DFT results

r2SCAN+rVV10 predicts that the Zr(0001)/Bi2Se3 monolayer contact (remark: the sheet didn't stay whole) has a unrelaxed work of separation of 5.343 J/m², a spacing of 1.956 Å, a work function of the contact of 4.398 eV and a change of vacuum level on adding the sheet of 0.580 eV.